WNi2Pt2 (space group C2/m) was studied in DFT-r2SCAN, where its C44 equals 161 GPa, its C55 equals 98.5 GPa, its C66 equals 140 GPa, its C15 equals 53.9 GPa, its C25 equals -2.0 GPa and its C35 equals -15.2 GPa.

Within r²SCAN+rVV10 with HSE06 band edges, a vacancy on the H sublattice in orthorhombic C14H10N6S4Zn (space group P21212, No. 18) (4c site (0.22, 0.22, 0.93)) is found to have a zero-phonon energy for electron capture at a centre of charge 0 of 1.49 eV, a Franck-Condon shift dFC for capture of an electron by a center of charge 0 of 1.19 eV, an average phonon energy for electron capture in charge state 0 of 51 meV and a classical ΔEb for nonradiative electron capture at charge 0 of 0.02 eV.